Simulation summary

Formula	Functional	Remark	Result
film of Ir(111) on ZnO(10−10)	r2SCAN+rVV10	this method failed a lab check: a work of adhesion's change between two substrates	separation work 1.70 J m-2; work of adhesion (capped at twice the metal surface energy) 1.70 J m-2; Young's contact angle 115 degrees
Ca4P2O(110)/Sb2Se3(100)	r2SCAN+rVV10	-	ideal work of separation (W_sep) 0.66 J m-2; shortest nearest-neighbor distance across the interface 2.50 Å; interfacial dipole energy -2.07 eV
MgS(100)/MgSiAs2(001)	r2SCAN+rVV10	-	ideal work of separation (W_sep) 0.444 J m-2; shortest nearest-neighbor distance across the interface 2.35 Å; interfacial dipole energy -1.45 eV
SnSe(111) (Cmcm)/TiS2(0001)	r2SCAN+rVV10	-	ideal work of separation (W_sep) 0.64 J m-2; shortest nearest-neighbor distance across the interface 2.75 Å